Compound  Space group  Theory  Result
Hf4BiSbP2  P-6m2  DFT-r2SCAN  energy above hull 0.0 meV/atom; cohesive energy 5.64 eV/atom; states at Fermi level 0.22 per eV per atom; unenhanced Sommerfeld coefficient 4.08 mJ/(mol K²); density 11 g/cm³; formation energy with spin-orbit coupling -1.006 eV/atom
Sc2BiSbO8  Cmmm  PET-OMAD-S (machine-learned potential)  lowest optical phonon at the zone centre (negative if imaginary) 103.8 cm⁻¹; mean linear thermal expansion coefficient at 300 K 5.072 10⁻⁶/K; mean Grüneisen parameter at 300 K 0.942; heat capacity at constant pressure at 300 K 231.8 J/(mol K); entropy at 298.15 K 222.6 J/(mol K)
MgBeSn2P4  I-4  DFT-r2SCAN  isochoric heat capacity (50 K) 36.8 J/(mol K); isochoric heat capacity (100 K) 83.2 J/(mol K); isochoric heat capacity (200 K) 144.8 J/(mol K); isochoric heat capacity (298 K) 170.4 J/(mol K); isochoric heat capacity (600 K) 191.2 J/(mol K); isochoric heat capacity (1000 K) 196.8 J/(mol K)
NbV2C  Cmcm  PBEsol+DMFT  electronic heat capacity coefficient γ 5.580 mJ/(mol K²)